Calculated properties

DFT-r2SCAN run on hydroxylherderite (CaBe(PO4)(OH)) finished: magnetization M = 0.0 μ_B/atom
r2SCAN+rVV10 run on triclinic AgBi2Cl8 (space group P-1, triclinic) finished: magnetization M = 0.0 μ_B/atom
r2SCAN+rVV10 run on monoclinic BaCuNpSe4 (space group P21/m, monoclinic) finished: magnetization M = 0.0 μ_B/atom
r2SCAN+rVV10 run on monoclinic NaAg2OsCl8 (space group P2/m, monoclinic) finished: magnetization M = 0.0 μ_B/atom
DFT-r2SCAN run on R-phase BiFeO3, under uniaxial strain of -1.5% in the [0001] direction finished: magnetization M = 0.0 μ_B/atom [experimental value: BiFeO3 (perovskite): saturation moment per atom 0.01 μB (in a saturating field, 5 K, weak ferromagnetism of canted antiferromagnet, epitaxial film, SQUID magnetometry)]
DFT (LDA) run on Cr2AgS4 (space group C2/m) finished: magnetization M = 0.7 μ_B/atom
DFT-r2SCAN run on LiPu4Tl5 (space group P4/mmm) finished: magnetization M = 0.0 μ_B/atom
DFT-r2SCAN run on monoclinic Mn3B (space group P21/m, monoclinic) finished: magnetization M = 0.7 μ_B/atom
r2SCAN+rVV10 run on post-perovskite MgGeO3 finished: magnetization M = 0.0 μ_B/atom
DFT-r2SCAN run on ThTiN2 (space group Cmcm) finished: magnetization M = 0.0 μ_B/atom
rSCAN run on cubic Ti3Sn (space group Pm-3m, cubic), using the Sc3Sn cell parameters finished: magnetization M = 1.2 μ_B/atom
r2SCAN+SOC run on trigonal SrRuTeO6 (space group P312, trigonal) finished: magnetization M = 0.2 μ_B/atom